- tetragonal lanthanum dicarbide in I4/mmm: GGA-PBEsol unit cell volume 98.81 Å³, number of formula units Z 2, volume per atom 16.47 Å³
- AlPtY₂ in Amm2: PET-OMat-S (machine-learned potential) (remark: doubtful: it relaxed to a cell whose proportions differ from the given one's by over 8%) volume of the unit cell 189.8 Å³, number of formula units Z 2
- In4AlP5 in I-4m2: r²SCAN unit cell volume 491.4 Å³, number of atoms in the cell 20, volume per atom 24.57 Å³
- GeInTe₃ in R3̄: r²SCAN+rVV10 unit-cell volume (hexagonal axes, Z = 6) 958.2 Å³
- YGaSn2 in Cmcm: r²SCAN unit cell volume 402.1 Å³, number of formula units Z 4
- AlAs₆Ga₅ in C222: MACE-MPA-0+D3(BJ) (machine-learned potential) unit cell volume (24 atoms) 548.1 Å³
- CrB-type scandium monosilicide: r²SCAN volume of the unit cell 145.1 Å³, number of atoms in the cell 8, volume per atom 18.13 Å³
- Al₂BGaO₆ in Pnma: HSE unit cell volume (40 atoms) 341.2 Å³
- Ca₃WO₆ (tricalcium tungstate) in R3: r²SCAN volume of the conventional unit cell (hexagonal axes, 30 atoms) 399.3 Å³, volume per atom 13.31 Å³
- AgInTe₂ in P4̄2₁m: GGA-PBE unit-cell volume 238.9 Å³, number of atoms in the cell 8
- fergusonite lutetium tantalate in C2/c: r²SCAN unit cell volume (Z = 4) 286.0 Å³
- Ga₂Ge₄Sr in Cmcm: r²SCAN unit cell volume (28 atoms) 625.0 Å³, volume per atom 22.32 Å³
- BaCu₂O₂ in I4₁/amd: LDA unit-cell volume (Z = 4) 309.8 Å³
- B2 HfPt in Pm3̄m: r²SCAN unit cell volume 36.42 Å³, number of formula units Z 1
- CaCo3B in Pm-3m: GGA-PBEsol unit cell volume (Z = 1) 59.94 Å³
- CoGe₄Pt in R3̄m: r²SCAN unit cell volume (hexagonal axes, 18 atoms) 293.8 Å³
- K2NiF4-type Ba₂O₄Ru in I4/mmm: r²SCAN unit cell volume (14 atoms) 216.7 Å³, volume per atom 15.48 Å³
- AlBNP in Cm: optB88-vdW volume of the unit cell (Z = 4) 207.8 Å³, volume per atom 12.99 Å³
- CaAg2O4 in I41/a: r²SCAN unit-cell volume 355.9 Å³, number of atoms in the cell 28
- rock salt hafnium nitride: r²SCAN unit-cell volume 91.84 Å³, number of atoms in the cell 8, volume per atom 11.48 Å³
- RbBeCl3 in C2/m: r²SCAN+rVV10 volume of the conventional unit cell (20 atoms) 499.0 Å³
- Ag₆O₈SSn in I4₁/amd: GAM conventional cell volume 1085 Å³, number of formula units Z 4, volume per atom 16.95 Å³
- PdTi₂Zn in I4/mmm: HSE unit cell volume 122.9 Å³, number of atoms in the cell 8, volume per atom 15.37 Å³
- AgKS₄Y₂ in Cmcm: r²SCAN volume of the conventional unit cell 767.4 Å³, number of formula units Z 4, volume per atom 23.98 Å³
- Al₂BGaP₄ in Pmm2: GGA-PBEsol volume of the unit cell (Z = 1) 143.2 Å³
- AsK₃Se₃W in Pnma: r²SCANh volume of the conventional unit cell (Z = 4) 1030 Å³
- C₂Cr₃N₂Ni₃ in Cm: BEEF-vdW (remark: doubtful) volume of the unit cell 180.1 Å³, number of formula units Z 2
- YIr2Al3 in P6/mmm: vdW-DF3-opt1 conventional cell volume 101.7 Å³, number of formula units Z 1, volume per atom 16.95 Å³
- NiAs-type MnSe in P63/mmc: GGA-PBE unit-cell volume (4 atoms) 76.38 Å³
- Pd₅Se₂Sn in I4/mmm: r²SCAN+D3(BJ)-ATM cell volume (16 atoms) 290.1 Å³
- GeO₈Si₂Sn in P1: r²SCAN volume of the conventional unit cell 187.4 Å³, number of atoms in the cell 12
- GaSc₂ in P6₃/mmc: r²SCAN unit-cell volume (Z = 2) 122.3 Å³